{"formula": "Zn₂CdBeS₄", "sg": "I-42m", "xc": "B3LYP+SOC", "volume of the conventional unit cell [Å³]": 323.7, "number of formula units Z": 2}
{"formula": "TiLa₂MgO₆", "sg": "C2/m", "xc": "MACE-MPA-0 (machine-learned potential)", "volume of the conventional unit cell (20 atoms) [Å³]": 248.8}
{"formula": "Hf2RhCu3", "sg": "P4mm", "xc": "PET-OMat-S (machine-learned potential)", "volume of the conventional unit cell (Z = 1) [Å³]": 92.84, "volume per atom [Å³]": 15.47}
{"formula": "Ru4Si3Ge", "sg": "R3", "xc": "r2SCAN", "volume of the conventional unit cell (hexagonal axes, 24 atoms) [Å³]": 320.2}
{"formula": "1T-PdSe₂", "xc": "r2SCAN", "volume of the conventional unit cell (3 atoms) [Å³]": 61.53}
{"formula": "Ti₂Sr₂Ba₂Te₃Se₅", "sg": "P1", "xc": "PET-OMat-S (machine-learned potential)", "volume of the conventional unit cell [Å³]": 482.9, "number of atoms in the cell": 14, "volume per atom [Å³]": 34.50}
{"formula": "Bi₂SnAs₃", "sg": "I4/mmm", "xc": "r2SCAN+rVV10", "volume of the conventional unit cell (Z = 2) [Å³]": 306.8, "volume per atom [Å³]": 25.57}
{"formula": "ZnMgSe₂", "sg": "P-6m2", "xc": "LDA", "volume of the conventional unit cell [Å³]": 89.30, "number of atoms in the cell": 4, "volume per atom [Å³]": 22.33}
{"formula": "VAg₃Te₄", "sg": "P-43m", "xc": "rev-vdW-DF2", "volume of the conventional unit cell (8 atoms) [Å³]": 263.8}
{"formula": "GeSi3O8", "sg": "P-4", "xc": "PBEsol", "volume of the conventional unit cell [Å³]": 183.6, "number of formula units Z": 1}
{"formula": "TaMoS₄", "sg": "P-6m2", "xc": "rev-vdW-DF2", "volume of the conventional unit cell [Å³]": 111.6, "number of atoms in the cell": 6}
{"formula": "LiAuS2", "sg": "Cm", "xc": "PBE", "volume of the conventional unit cell (8 atoms) [Å³]": 175.2, "volume per atom [Å³]": 21.90}